DFT results

Sc5O6 (space group C2/m)
functional: r2SCAN meta-GGA
superconducting gap variation over the Fermi surface (r2SCAN): 36 %
r2SCAN superconducting coherence length in the clean limit: 74 nm
r2SCAN London penetration depth λ_L in the clean limit: 54 nm
electron–phonon coupling constant times mean square phonon energy in r2SCAN: 917 meV²
logarithmic moment ω_log of the Eliashberg spectral function at the r2SCAN level: 35.3 meV
clean-limit depairing current density: 46 MA/cm²

ZrNb2Pd9 (space group I4/mmm)
functional: r2SCAN meta-GGA
average interband ε₂ between 800 and 2500 nm: 19

MgAl2Se4 (space group I-4)
functional: r2SCAN+rVV10 shifted to the HSE06 gap
refractive index in the long-wavelength limit: 2.26
electronic part of the relative permittivity (ε_el): 5.13
real part of the complex refractive index at 589 nm: 2.36
long-wavelength birefringence: 0.008
Δn at 589 nm: 0.013
Abbe number (ν_d): 18

BaY2MgO5 (space group Immm), electrons
functional: HSE06+SOC
S at carrier concentration 1e+18 cm⁻³ and T = 900 K: -605 uV/K
S at carrier concentration 1e+19 cm⁻³ and T = 900 K: -408 uV/K
S at carrier concentration 1e+20 cm⁻³ and T = 900 K: -218 uV/K
S at carrier concentration 1e+21 cm⁻³ and T = 900 K: -82 uV/K

H8NC3Cl (space group P21/c), -1.2% uniaxial strain parallel to [010]
functional: DFT (PBEsol)
remark: without LO-TO splitting
highest optical phonon frequency at Γ: 3002 cm⁻¹

Ba2ZnS3 (space group Cmc21), non-spin-polarized
functional: r2SCAN meta-GGA
E_f: -1.78 eV/atom

ordered CdTe0.25Se0.75 (space group P-43m), hole trapped by its own lattice distortion
functional: r2SCAN+rVV10
remark: no self-trapped carrier was found
self-trapping energy: 0.00 eV

F-43m GaSb(110) on Pm-3m BaSnO3(100)
functional: r2SCAN+rVV10
work of separation (WoS): 0.910 J/m²
d_min (film–substrate): 1.91 Å
interfacial dipole energy: 0.213 eV

AgRh(PO4)2 (space group P-1)
functional: r2SCAN meta-GGA
average volume per atom: 12.1 Å^3/atom

HfSiSe (space group P4/nmm), (100)-plane biaxial strain: +2%
functional: DFT-LDA
remark: doubtful
strain energy per atom: 9.335 meV atom⁻¹

Ni5Al (space group C2/m)
functional: r2SCAN+SOC
total spin magnetisation (μ₀M_spin): 0.40 T

Al3P2Sb (space group Imm2)
functional: GLLB-SC
calculated smallest direct gap: 1.393 eV

Ag2ScRuO5 (space group P21/c)
functional: r2SCAN meta-GGA
maximum local moment m_max: 1.39 μ_B
magnetization: 0.00 T
energy change from FM to the most stable non-FM ordering: -54 meV per magnetic atom

Sc2TiN3 (space group I4/mmm)
functional: r2SCAN meta-GGA
average volume per atom: 10.7 Å^3/atom

Hg4Se3S (space group Pmn21)
functional: r2SCAN+rVV10
electric field gradient (EFG) V_zz at sulfur nuclei: -0.33 ×10²¹ V/m²
S quadrupolar asymmetry parameter η_Q: 0.50
size of the S NMR quadrupolar coupling C_Q: 0.554 MHz
max. NQR freq. (S): 0.288 MHz

BiCrWO6 (space group P42nm), at 600 K
functional: r2SCAN+U
κ_L along a: 2.5 W/m-K
b-axis lattice thermal conductivity: 2.5 W/m-K
lattice thermal conductivity κ_l in the c direction: 1.9 W/m-K

Co15Ni2Pb (space group Cmcm)
functional: r2SCAN meta-GGA
crystallographic density D_x: 9.27 g cm⁻³
cohesive energy: 4.59 eV/atom
total density of states (TDOS) at E_F: 0.65 per eV per atom

InSe (0001) (P63/mmc) on top of LaBr3 (10-10)
functional: r2SCAN+rVV10
work of separation (WoS): 0.134 J/m²
d_min (film–substrate): 3.37 Å
interfacial dipole energy: 0.0205 eV

BaSrSF2 (space group P3m1)
functional: r2SCAN+U ΔSCF, scaled to measurement
estimated position of the lowest-energy 4f–5d absorption of trivalent cerium: 3.45 eV

KAlH4P4O14 (space group P-1), p-type carriers
functional: r2SCAN+SOC
peak relaxation-time-normalized power factor at 300 K: 15 ×10¹⁰ W/(m K² s)
peak relaxation-time-normalized power factor at 600 K: 14 ×10¹⁰ W/(m K² s)
peak relaxation-time-normalized power factor at 900 K: 14 ×10¹⁰ W/(m K² s)

NbPdB (space group Cmcm)
functional: r2SCAN meta-GGA
ε″ (interband, 3 eV): 20
ε″ (interband, 5 eV): 9.8

Ti4TaBi2 (space group I4/mcm)
functional: r2SCAN meta-GGA
electric field gradient (EFG) V_zz at titanium nuclei: -1.78 ×10²¹ V/m²
Ti quadrupolar asymmetry parameter η_Q: 0.60
size of the Ti NMR quadrupolar coupling C_Q: 10.6 MHz
max. NQR freq. (Ti): 2.19 MHz
electric field gradient (EFG) V_zz at tantalum nuclei: -12.2 ×10²¹ V/m²
Ta quadrupolar asymmetry parameter η_Q: 0.97

Ca3AsN (space group Pm-3m), (210) surface, ending in half a plane of CaAs over Ca2N, from the bulk band edges
functional: HSE06 hybrid DFT
CBM depth below vacuum: 1.54 eV

ordered CaNi2Sn0.5Si0.5 (space group P-3m1)
functional: r2SCAN meta-GGA
shear elastic modulus: 36.8 GPa
Young's modulus E: 95.0 GPa
Poisson ratio: 0.29
crystallographic density D_x: 5.24 g cm⁻³
hydrostatic bulk modulus: 69.6 GPa
universal anisotropy: 1.9

AgTa(PO4)2 (space group C2/m)
functional: r2SCAN meta-GGA
electronic part of the relative permittivity (ε_el): 3.04
ionic dielectric constant: 5.58
RI: 1.74
birefringence: 0.087
optical reflectivity at photon energies below E_g: 0.073
α_el: 17.6 Å³ per formula unit

GaSe2 (space group P1)
functional: r2SCAN+rVV10 shifted to the HSE06 gap
refractive index in the long-wavelength limit: 2.87
electronic part of the relative permittivity (ε_el): 8.23
real part of the complex refractive index at 589 nm: 3.32
long-wavelength birefringence: 0.786
Δn at 589 nm: 1.341
photon energy hν at the 1 per micron onset of direct absorption: 1.67 eV

Sr3Cu2Sb4 (space group C2/m)
functional: r2SCAN+rVV10
average volume per atom: 28.4 Å^3/atom

LiUPuSe4 (space group Imma)
functional: r2SCAN+rVV10
product of resistivity and electron mean free path along the least favourable axis: 435 ×10⁻¹⁶ Ω m²
current spin polarization: 100 %

Y2Ru2Sn (space group C2/c)
functional: r2SCAN meta-GGA
calculated band gap E_g: 0.00 eV

Sr3Pd3Ga8 (space group Immm)
functional: r2SCAN meta-GGA
volume-normalized absorption cross section of a small nanosphere in water (400–700 nm): 15 μm²/μm³
volume-normalized absorption cross section of a small nanosphere in water (700–1350 nm): 4.6 μm²/μm³

SrZnSb2 (space group Pnma)
functional: r2SCAN+rVV10
ε″ (interband, 0.5 eV): 33
ε″ (interband, 0.75 eV): 29
ε″ (interband, 1 eV): 18
ε″ (interband, 1.25 eV): 17
ε″ (interband, 1.5 eV): 21
ε″ (interband, 2 eV): 8.7

Pb2Ti3O8 (space group C2/m), bismuth at the lead position (BiPb), defect formation energy minimized over growth conditions
functional: r2SCAN+rVV10 with HSE06 band edges
remark: further charges may be stable
formation energy at the VBM for charge state +1: -1.57 eV
formation energy at the VBM for charge state -1: 3.46 eV